r²SCAN gives RhAsSe [No. 198] a r2SCAN-BTE orientationally averaged lattice thermal conductivity at 300 K in the isotopically pure limit of 28.55 W/m-K and a four-phonon contribution to the total scattering rate of heat-carrying phonons at 300 K (BTE, r2SCAN) of 5 %.
r²SCAN predicts that δ-lithium aluminium oxide has a r2SCAN-BTE orientationally averaged lattice thermal conductivity at 300 K in the isotopically pure limit of 20.79 W/m-K and a four-phonon contribution to the total scattering rate of heat-carrying phonons at 300 K (BTE, r2SCAN) of 20 %.